PET-MAD-S 1.6 (machine-learned potential) gives tetragonal ZnCa2N2 (I4/mmm) (biaxially strained by +1.6% in the (001) plane, cell otherwise fixed) a strain energy Es of 4.504 meV atom⁻¹ and a ⟨σ∥⟩ (tension positive) of 2.707 GPa.
optB88-vdW gives Ir (-3% (001) biaxial strain) a theoretical band gap of 0.00 eV. In the lab, unstrained Ir (fcc, Fm-3m) shows a band gap of 0 eV (a metal, no gap).
r²SCAN+U gives MnAlOF5 (Pc) an atomic volume of 10.5 Å^3/atom.
PBE predicts that tetragonal In4Pt2Mg (P4/mmm) has a theoretical band gap of 0.00 eV.
PBEsol+U predicts that monoclinic Cu2YLaO4 (P2/m) (remark: doubtful: the cell and its end members may not have kept one structure) has an energy relative to the composition-weighted average of LaCuO2 and YCuO2 in their R-3m forms of 16.83 meV atom⁻¹.
PET-MAD-S 1.6+D3(BJ) (machine-learned potential) predicts that a sheet of Mo2S3Se (P21/m) (1 layer) has a cleavage energy Ecl of 0.44 J m-2.
r2SCAN predicts that tetragonal ZrBa2Ge2O8 (P4bm) has a theoretical band gap of 4.35 eV.
LDA gives cubic AlIrWTi (F-43m) an atomic volume of 14.2 Å^3/atom.
r2SCAN predicts that tetragonal CdPo (P4_2/mnm) has a net spin moment of 0.00 μB/atom.
r2SCAN predicts that ScS (P63/mmc) has a Debye temperature (elastic) of 548.7 K.
r2SCAN gives tetragonal ZnK2Te2 (I4/mmm) a D_calc of 2.99 g/cm³, an energy above the lowest-energy combination of other phases of 137 meV atom⁻¹ and a crystal binding energy relative to isolated atoms of 2.46 eV atom⁻¹.
r2SCAN gives HfTe3O8 (Ia-3) a self-trapping energy EST of a hole of 0.79 eV and a position of the hole polaron level relative to the valence band edge of 2.11 eV.
vdW-DF-cx gives triclinic Al7P3SbAs3 (P1) an orientationally averaged effective hole mass (harmonic average) of 0.337 m_e.
r²SCAN+rVV10 predicts that the (101) surface of tetragonal Pt2CaGe2 (P4/nmm) has a work function Φ of 3.34 eV.
PBE predicts that monoclinic FeLa2NaO6 (P2_1/c) has a largest atom-resolved magnetic moment of 2.21 μB, a μ_0M_s of 0.00 T and an energy advantage of parallel spin alignment over the best alternative arrangement of -4 meV per magnetic atom.
r2SCAN predicts that cubic VNi3Te4 (P-43m) has a largest atom-resolved magnetic moment of 1.01 μB, a μ_0M_s of 0.15 T, an abs(P(EF)) of 18 % and an energy advantage of parallel spin alignment over the best alternative arrangement of 12 meV per magnetic atom.